First-principles data

At the r2SCAN meta-GGA level, the Sc-Mn-Ru compound Sc$_4$MnRu$_3$ (space group I4/mmm, #139) shows an E above hull of 0.0 meV atom⁻¹, a cohesive energy E$_c$ of 5.29 eV/atom, an electronic density of states at the Fermi level N(E$_F$) of 0.55 per eV per atom, a γ$_{band}$ of 10.40 mJ/(mol K²) and a density of 6.62 g/cm^3. According to r2SCAN meta-GGA, the Ba-Pt-Au compound BaPt$_2$Au$_4$ (space group I4/mmm, #139) has an E above hull of 102 meV atom⁻¹, a cohesive energy E$_c$ of 4.24 eV/atom, an electronic density of states at the Fermi level N(E$_F$) of 0.40 per eV per atom, a γ$_{band}$ of 6.58 mJ/(mol K²), a density of 15.74 g/cm^3 and an E$_{form}$ (SOC) of -0.357 eV/atom.